DFT results

With LDA, we obtain for Sr<sub>2</sub>CP<sub>2</sub>BrI (Cm, #8) (remark: doubtful: it includes the strain energy of another functional's geometry) a formation energy from the elements of -1.00 eV atom⁻¹.
Calculations on V (Im-3m) with vdW-DF3-opt2 yield a cell parameter a of 2.971 Å. In experiments on V (Im-3m), a = 3.03 Å (bcc).
Calculations on IrAl<sub>3</sub> (P6<sub>3</sub>/mmc, #194) with r²SCAN yield a real permittivity ε′ at 633 nm of 13 and an imaginary part of the relative permittivity at 633 nm of 9.0.
Calculations on BiSbTeSe<sub>2</sub> (R3m, #160) with rev-vdW-DF2 yield a formation energy from the elements of -0.28 eV atom⁻¹.
Calculations on Sb<sub>2</sub>SeS<sub>2</sub> (Pnma, #62) with r2SCAN with spin–orbit coupling (remark: The undoped crystal's own electrons and holes change the coefficient by 10 μV/K or more up to 10¹⁸ per cm³ at 600 K and up to 10¹⁹ at 900 K, and the second set's often at heavier doping and lower temperature too. Those values, of which some even have their sign reversed, hang on the gap, and on giving electrons and holes the same relaxation time. r2SCAN usually makes a gap too narrow. HSE06 gives these bands a gap of 0.73 eV) yield an intrinsic conductivity normalised by the relaxation time τ at room temperature of 0.00011 ×10¹⁸ per Ω m s, an intrinsic conductivity normalised by the relaxation time τ at 600 K of 0.059 ×10¹⁸ per Ω m s and an intrinsic conductivity normalised by the relaxation time τ at 900 K of 0.65 ×10¹⁸ per Ω m s.
Calculations on Zr6TeS17 (Pm) with r2SCAN+rVV10 yield a modulus of elasticity in shear of 24 GPa and an elastic modulus (E) of 60 GPa.
With HSE06, we obtain for the Se<sub>Te</sub><sup>0</sup> defect (site 1 of 6) in ordered W<sub>0.25</sub>Mo<sub>0.75</sub>Se<sub>0.5</sub>Te<sub>1.5</sub> (Cm, #8) (24 atoms/cell) a computed largest E<sub>g</sub> near the Fermi energy of 0.858 eV and a computed HOMO-LUMO gap of 0.858 eV.
With r²SCAN, we obtain for Cr4SiSe8 (F-43m) a formation energy relative to the convex hull of 40 meV atom⁻¹, a cohesive energy of 3.71 eV atom⁻¹ and a density of 5.10 g cm⁻³.
With r2SCAN+rVV10, we obtain for C6H9N2O5P (Cc) a C 2p orbital occupancy per atom of 2.7, a normalized first moment of the occupied C 2p projected density of states about the VBM of -4.93 eV, a H 1s orbital occupancy per atom of 0.6, a normalized first moment of the occupied H 1s projected density of states about the VBM of -6.45 eV, a P 3p orbital occupancy per atom of 1.1 and a normalized first moment of the occupied P 3p projected density of states about the VBM of -5.03 eV.
With r²SCAN, we obtain for MgCrSe<sub>2</sub> (P4/mmm, #123) a maximum ρλ over the transport axes of 28.3 ×10⁻¹⁶ Ω m².
With r2SCAN+rVV10, we obtain for C<sub>14</sub>H<sub>12</sub>CuN<sub>4</sub>O<sub>4</sub> (C2/c, #15) a Cu 3d orbital occupancy per atom of 9.3, a normalized first moment of the occupied Cu 3d projected density of states about the VBM of -2.24 eV, a C 2p orbital occupancy per atom of 2.7, a normalized first moment of the occupied C 2p projected density of states about the VBM of -5.47 eV, an O 2p orbital occupancy per atom of 4.7 and a normalized first moment of the occupied O 2p projected density of states about the VBM of -3.71 eV.
With r²SCAN, we obtain for the C<sub>i</sub><sup>0</sup> defect in ScNi<sub>6</sub>P<sub>4</sub> (P-6m2, #187) (pure-element reservoirs, 33-atom supercell) a defect formation enthalpy ΔH<sub>f</sub> of 2.38 eV.
Calculations on In<sub>5</sub>Ga<sub>2</sub>As<sub>2</sub>Sb<sub>5</sub> (R3m, #160) with MS1 (remark: doubtful: it includes the strain energy of another functional's geometry) yield a formation energy from the elements of -0.14 eV atom⁻¹.
With r²SCAN, we obtain for Y<sub>4</sub>As<sub>3</sub>Se (I4/mmm, #139) a maximum ρλ over the transport axes of 30.4 ×10⁻¹⁶ Ω m².
With r²SCAN, we obtain for Ti<sub>6</sub>CuAl<sub>5</sub> (Cmmm, #65) an intraband plasma frequency of 3.28 eV, a Fermi velocity v<sub>F</sub> (rms) of 4.15 ×10⁵ m/s, a ρ·λ of 20.2 ×10⁻¹⁶ Ω m², a smallest principal plasma frequency of 2.22 eV, a max. plasma freq. of 3.85 eV and a resistivity–mean free path product along the best axis of 14.7 ×10⁻¹⁶ Ω m².
Calculations on GeIBr (C2/m, #12) with DD-RSH-CAM yield a computed energy gap of 3.09 eV.
With r2SCAN+rVV10, we obtain for amorphous 61.1HfO<sub>2</sub>·22.1TiO<sub>2</sub>·11.6SiO<sub>2</sub>·5.3Y<sub>2</sub>O<sub>3</sub> (remark: a learned potential made the glass) a harmonic specific heat at 100 K of 0.138 J g⁻¹ K⁻¹, a harmonic specific heat at 150 K of 0.210 J g⁻¹ K⁻¹, a harmonic specific heat at 200 K of 0.267 J g⁻¹ K⁻¹, a harmonic specific heat at 250 K of 0.311 J g⁻¹ K⁻¹, a harmonic specific heat at room temperature of 0.344 J g⁻¹ K⁻¹ and a harmonic specific heat at 400 K of 0.387 J g⁻¹ K⁻¹.
Calculations on n-type conduction in α-quartz GeO<sub>2</sub> (P3<sub>1</sub>21, #152) with PBEsol on HSE06 bands yield a highest phonon energy ħω_max of 118 meV.
With r2SCAN+rVV10 and r2SCAN, we obtain for ZnMoTeO6 (P21212) a dimensionless Fröhlich coupling strength for electrons of 3.26, a polaron binding energy E<sub>pol</sub> (electron) of 209 meV and a ⟨ħω_LO⟩ of 62 meV.
With r2SCAN+rVV10, we obtain for 1T-RhTe2 (P-3m1) an unscreened free-carrier plasma energy ħω_p of 5.32 eV, a minimum unscreened plasma energy over polarizations of 4.31 eV, a lowest plasmon energy of 19.30 eV, a localized surface plasmon resonance quality factor −ε<sub>1</sub>/ε<sub>2</sub> at 633 nm of 0.00, an absorptance averaged over the solar spectrum in the opaque limit of 41 % and a visible light transmission (VLT) through a 10 nm film of 22 %.
With SevenNet-0 (machine-learned potential), we obtain for MoNiRu (P-6m2, #187) a modulus of rigidity (Hill average) of 65.96 GPa, an E<sub>Hill</sub> of 184.5 GPa, an elastic stiffness constant C<sub>11</sub> of 421.6 GPa, an elastic stiffness constant C<sub>12</sub> of 265.9 GPa, an elastic stiffness constant C<sub>13</sub> of 209.4 GPa and an elastic stiffness constant C<sub>33</sub> of 505.3 GPa.
With r²SCAN, we obtain for Ca<sub>7</sub>NbSi<sub>2</sub>N<sub>9</sub> (P2<sub>1</sub>/m, #11) a compression modulus of 108 GPa.
Calculations on a (10-10)-oriented ordered Mn<sub>2</sub>Ga<sub>0.5</sub>Al<sub>0.5</sub>C surface (P-6m2, #187) (terminated by Al (out of Mn<sub>2</sub>Al) over 2 Mn (out of Mn<sub>2</sub>Ga) and 2 C) with r²SCAN yield a work function φ of 4.43 eV.
Calculations on hexagonal ZnTiO<sub>3</sub> with r²SCAN yield an orientationally averaged static dielectric constant ε(0) of 23.5, an average polar phonon energy of 78 meV and a mean phonon energy of 45 meV. Measurements on it find a static permittivity of 21 (ceramic, microwave frequency).
Calculations on the C<sub>Sb</sub> defect in ordered In<sub>0.2</sub>Al<sub>0.8</sub>Sb (Imm2, #44) (4d position, fractional coordinates 0, 0.3, 0.25, optimal growth conditions for forming this defect) with r2SCAN+rVV10 with HSE06 band edges yield a formation energy for E<sub>F</sub> in the middle of the band gap of 1.44 eV.
Calculations on Sr<sub>3</sub>CoIrO<sub>6</sub> (C2/c, #15) with r2SCAN+U yield a root mean square displacement (RMSD) of Sr along the crystallographic a axis at 298 K of 0.079 Å, a √⟨u_b²⟩ of Sr at 298 K of 0.076 Å, a Sr c-axis RMS displacement at 298 K of 0.075 Å, a root mean square displacement (RMSD) of Co along the crystallographic a axis at 298 K of 0.100 Å, a √⟨u_b²⟩ of Co at 298 K of 0.090 Å and a Co c-axis RMS displacement at 298 K of 0.094 Å.
Calculations on ScHfZr<sub>2</sub>N<sub>4</sub> (P2/m, #10) with r²SCAN yield an elastic stiffness C11 of 477 GPa, an elastic stiffness C12 of 130 GPa, an elastic stiffness C13 of 157 GPa, an elastic stiffness C22 of 479 GPa, an elastic stiffness C23 of 158 GPa and an elastic stiffness C33 of 450 GPa.
With r²SCAN, we obtain for BaRh<sub>2</sub>AsP (I4mm, #107) an As 4p orbital occupancy per atom of 3.8, a DOS-weighted average of E − E<sub>F</sub> over occupied As 4p states of -4.14 eV, a P 3p orbital occupancy per atom of 3.7 and a DOS-weighted average of E − E<sub>F</sub> over occupied P 3p states of -4.60 eV.
Calculations on TiMn<sub>2</sub>N (I4/mmm, #139) (double counting: fixed, bands: r2scan, kelvin: 600) with r2SCAN+DMFT at 600 K with a fixed double counting, paramagnetic yield a paramagnetic DMFT band gap of 0.0 eV, a largest long-lived local moment along one axis in paramagnetic DMFT of 3.44 μB and a largest single-axis instantaneous local moment from dynamical mean-field theory of 3.64 μB.
Calculations on BeSnN<sub>2</sub> (Pna2<sub>1</sub>, #33) with r²SCAN yield a highest polar LO phonon frequency of 831 cm⁻¹.
Calculations on La<sub>2</sub>SnSe<sub>5</sub> (Pbam, #55) with r2SCAN+rVV10 yield a compression modulus of 71 GPa.
With r2SCAN+U, we obtain for Ni<sub>2</sub>FeInMo<sub>2</sub>O<sub>8</sub> (Pmma, #51) a volume of 11.6 A^3/atom.